First-principles data

Task: estimate the rVV10 result for C20H17N3O3 in P1 (at 0.5 GPa).
Answer: maximum first-shell bond length around hydrogen 1.101 angstrom and relative volume variation -3.338 %